DFT results

We ran TASK on Mn3Cu3Se8 (R-3m) (spins up-up-down) and found that its net magnetization is 0.2 Bohr magnetons per atom. We ran DFT-HSE06 on the Ni 2p3/2 core level of CdI2-type nickel dioxide and found that its binding energy EB (E_VBM = 0) is 853.35 eV. In the lab, LiH (Fm-3m) shows a = 4.083 Å (fcc). When rock salt lithium hydride is calculated with SCAN, the length of lattice vector a is 4.009 Å. We ran DFT-r2SCAN on Y₅P₄Se (Immm, orthorhombic) and found that its hyperbolic bandwidth is 0.00 eV and its average interband contribution to Im(ε) in the 800–2500 nm range is 2.2. When In3AlO6 (R-3) (carriers: electrons) is calculated with full matrix elements in PBEsol, on HSE06's bands, the mobility of electrons from a full-matrix-element calculation is 390 cm² V⁻¹ s⁻¹. We ran r2SCAN+rVV10 on PaS2I (Pmmn) and found that its √⟨u²⟩ per Cartesian component for Pa at 0 K is 0.030 Å, its √⟨u²⟩ per Cartesian component for S at 0 K is 0.051 Å and its √⟨u²⟩ per Cartesian component for I at 0 K is 0.046 Å. When Zn₂SnGeP₄ (I4̄, tetragonal) is calculated with DFT-PBEsol, the lowest q = 0 optical phonon frequency ν_opt (minus sign if imaginary) is 85.69 cm^-1. We ran r2SCAN+rVV10 on Sr5Tl3 (I4/mcm) and found that its theoretical density is 5.67 g cm⁻³, its ΔE vs. competing phases is 23 meV per atom and its DOS(EF) is 0.62 per eV per atom. Experimentally, ZrSiO4 (zircon, I41/amd) has a thermal conductivity of 5.02 W/(m K) (ceramic, 298 K), a thermal conductivity of 0.0401 W/(cm K), or 4.01 W/(m K) (single crystal, in the basal plane, 318.7 K, natural crystal with some impurity) and a thermal conductivity of 4.05 W/(m K) (single crystal, along c, 311 K, natural mineral, high vacuum apparatus). We ran DFT-PBEsol on reidite (zirconium silicate) (I4₁/a, tetragonal) and found that its lowest q = 0 optical phonon frequency ν_opt (minus sign if imaginary) is 196.7 cm^-1, its average κL at room temperature is 15.14 W/(m·K), its basal-plane (⊥ c) lattice thermal conductivity at room temperature is 16.81 W/(m·K), its κL along the c axis at room temperature is 11.81 W/(m·K) and its average lattice thermal conductivity of the isotopically pure crystal at room temperature is 15.41 W/(m·K). We ran DFT-r2SCAN on Hf₃Pd₂Cu (P4/mmm, tetragonal) and found that its volume-normalized absorption cross section of a small nanosphere in water (400–700 nm) is 30 μm²/μm³ and its volume-normalized absorption cross section of a small nanosphere in water (700–1350 nm) is 4.6 μm²/μm³. We ran DFT-r2SCAN on TiTaNb₂ (P4/mmm, tetragonal) and found that its unscreened Drude plasma energy is 6.82 eV, its smallest principal Drude plasma energy ħω_p is 6.76 eV, its ħω of the lowest plasmon is 13.71 eV, its −Re(ε)/Im(ε) at a wavelength of 633 nm is 0.51, its solar absorptivity of the opaque material is 32 % and its luminous transmittance T_lum for a 10 nm thin film is 35 %. When CaCu₂O₂ (P4₁2₁2, tetragonal) is calculated with r2SCAN+U, the net magnetization is 0.0 Bohr magnetons per atom.